Crystal  Space group  Method  Result
hexagonal NaTaO2  P-6m2  HSE06 hybrid DFT  unit cell volume 43.52 Å³; number of formula units Z 1
TaWMo4  P-3m1  PET-OMat-S (machine-learned potential)  unit-cell volume (6 atoms) 97.20 Å³
orthorhombic ordered Ta0.5Nb0.5MoNi6  Pmm2  MACE-MPA-0 (machine-learned potential)  volume of the unit cell 194.5 Å³; number of atoms in the cell 16
tetragonal Mg2YPt2  I4/mmm  r2SCAN meta-GGA  cell volume (10 atoms) 198.2 Å³
monoclinic Ga2ScAsS3  Cm  r2SCAN meta-GGA  unit-cell volume 344.9 Å³; number of formula units Z 2
orthorhombic TaVB2  Amm2  r2SCAN meta-GGA  unit cell volume (8 atoms) 81.36 Å³; volume per atom 10.17 Å³
tetragonal Ta3VPd4  I4mm  PET-OMat-S (machine-learned potential)  conventional cell volume 258.4 Å³; number of atoms in the cell 16
monoclinic RbN3  C2/m  r2SCAN meta-GGA  cell volume V (Z = 2) 151.3 Å³
monoclinic Ca2Zr3O8  C2/m  HSE06 hybrid DFT  cell volume V (26 atoms) 371.5 Å³; volume per atom 14.29 Å³
tetragonal Ca2PdInN  P4/mmm  HSE06 hybrid DFT  unit-cell volume (5 atoms) 99.80 Å³
Heusler Ni2TiIn  -  r2SCAN meta-GGA  unit cell volume (Z = 4) 223.2 Å³
tetragonal BeAg2Cl4  I-42m  PET-OMAD-S (machine-learned potential)  unit cell volume 346.2 Å³; number of formula units Z 2
tetragonal Bi3O2S3  I4/mmm  r2SCAN+rVV10  unit cell volume 657.3 Å³; number of atoms in the cell 32; volume per atom 20.54 Å³
hexagonal VNbCN  P-6m2  DFT (PBEsol)  unit-cell volume (Z = 1) 45.58 Å³
Fe3Pt4Cu  P4/mmm  r2SCAN meta-GGA  unit-cell volume (8 atoms) 110.6 Å³
monoclinic Mo2S2SeTe  C2/m  r2SCAN+rVV10  cell volume V 500.6 Å³; number of formula units Z 4; volume per atom 20.86 Å³
tetragonal Na2SrZrF8  I422  r2SCAN meta-GGA  cell volume V (24 atoms) 327.4 Å³; volume per atom 13.64 Å³
rhombohedral NaGaO2  R-3m  r2SCAN meta-GGA  unit cell volume (hexagonal axes, Z = 3) 122.4 Å³
orthorhombic LiRhGeO4  Imma  HSE06 hybrid DFT  unit cell volume (28 atoms) 287.8 Å³
CdPoO3  Cc  r2SCAN+rVV10  volume of the conventional unit cell (Z = 4) 295.6 Å³
tetragonal YRh4Si2  P42/mnm  r2SCAN+rVV10  cell volume V 213.5 Å³; number of formula units Z 2; volume per atom 15.25 Å³
spinel ZnNi2O4  -  DFT (PBEsol)  unit cell volume 543.3 Å³; number of formula units Z 8
cubic FeIrRhGe  F-43m  HISS  conventional cell volume 215.9 Å³; number of formula units Z 4
trigonal Zn3SeTe2  P3m1  PBE+D3(BJ)  unit cell volume 320.0 Å³; number of formula units Z 2; volume per atom 26.67 Å³
AlB2N3  P-3m1  rev-vdW-DF2  cell volume V (12 atoms) 130.7 Å³
cubic CdHfF6  Fm-3m  DFT (PBEsol)  unit cell volume 599.6 Å³; number of atoms in the cell 32; volume per atom 18.74 Å³
tetragonal Zn5In2O8  I-4m2  DFT (PBEsol)  volume of the conventional unit cell 402.0 Å³; number of formula units Z 2
CaBAs  C2/m  DFT (PBEsol)  unit cell volume 246.3 Å³; number of formula units Z 4
inverse Heusler Mn2NiGa  F-43m  r2SCAN meta-GGA  conventional cell volume (Z = 4) 207.0 Å³
monoclinic Ba6Tb2Al4O15  P2/c  r2SCAN meta-GGA  unit cell volume 854.3 Å³; number of atoms in the cell 54
tetragonal Sc5Ru4Ga  P4/mmm  r2SCAN+rVV10  volume of the unit cell (Z = 1) 166.3 Å³; volume per atom 16.63 Å³
cubic Nb6PtAl  Pm-3  r2SCAN meta-GGA  unit cell volume (8 atoms) 138.3 Å³